Calculated properties

r2SCAN predicts that ordered Sn0.5Ge0.5TaO3 in C2 has a volume of the conventional unit cell (20 atoms) of 323.7 Å³.

PBE gives Sr3Mg3FeBi4 in P63mc a cell volume of 695.2 Å³ and a number of formula units Z of 2.

HSE06 gives BiO2 in C2/c a cell volume V of 357.8 Å³ and a number of atoms in the cell of 24.

r2SCAN gives Y2SSe2 in C2/m a cell volume V (20 atoms) of 556.1 Å³.